Simulation summary

CaAg2F12 in P-4m2 was studied in r2SCAN+rVV10, where its Ag-site V_zz equals -4.06 ×10²¹ V/m², its η of the EFG at Ag equals 0.40, its Ca-site V_zz equals -0.45 ×10²¹ V/m², its η of the EFG at Ca equals 0.00, its Ca quadrupolar coupling constant C_Q (absolute value) equals 0.443 MHz and its highest Ca NQR frequency equals 0.095 MHz.
SnHfS2Se2 in #8 (-3% [001] uniaxial strain) was studied in r2SCAN+D3(BJ)-ATM, where its E_strained − E_unstrained equals 6.906 meV per atom and its uniaxial stress σ (positive in tension) equals -2.989 GPa.
Within DFT (r2SCAN), Ir6Ta7B8 in #175 is found to have an unscreened Drude plasma energy of 3.11 eV, a minimum Drude plasma frequency over polarization directions of 2.06 eV, a fraction of incident sunlight absorbed by an opaque specimen of 39 %, a luminous transmittance of a 10 nm thick film of 19 %, a width of the photon-energy range with hyperbolic dispersion of 0.00 eV and an average interband ε₂ between 800 and 2500 nm of 49.
A Cl dopant on a Se site (site 2 of 8) in V9Se8 in #1 (1 out of 16) was studied in r2SCAN+SOC (remark: doubtful: it includes the strain energy of another functional's geometry), where its ΔE_sub equals 0.7 eV.
Within r2SCAN+U, Mn3SnP6O24 in #1 is found to have an E_above_hull of 87 meV per atom, a density ρ of 3.36 g/cm^3 and a formation energy with SOC of -2.089 eV/atom.
Within HISS, Ni2Ir7 in #162 (at the lattice parameters of Co7Ni2) is found to have a calculated band gap of 0.0 eV.
CsRbNa2I4 in P2/m was studied in r2SCAN+rVV10 shifted to the HSE06 gap, where its long-wavelength refractive index equals 1.78, its high-frequency dielectric constant equals 3.16, its index of refraction at 589 nm equals 1.82, its Δn (long-wavelength limit) equals 0.014, its birefringence at a wavelength of 589 nm equals 0.016 and its Abbe no. equals 26.
amorphous Al2Hf2O7 on GaN was studied in r2SCAN with hybrid band edges (remark: a learned potential made the glass; this method failed a lab check: barrier for electrons), where its conduction band discontinuity (Al2Hf2O7 relative to GaN) equals 2.36 eV.
Within r2SCAN+rVV10, Bi2Ba5OS in #123 (remark: has imaginary modes; without LO-TO splitting) is found to have an ω_max(Γ) of 256 cm^-1.
Within r2SCAN with HSE06 band edges, N on Se's site in RhPSe in P213 (in the growth that favours it most) is found to have a formation energy in the -1 charge state with the Fermi level at the valence band maximum of 3.97 eV.
Within r2SCAN+U, Np3BaCs4O12 in #229 is found to have an E_above_hull of 49 meV per atom and a density ρ of 7.28 g/cm^3.
IrRh5Fe2 in #139 was studied in DFT (r2SCAN), where its minimum iron–iridium bond distance d_min equals 2.67 Å, its minimum iron–rhodium bond distance d_min equals 2.67 Å and its smallest rhodium–rhodium separation d_min equals 2.67 Å.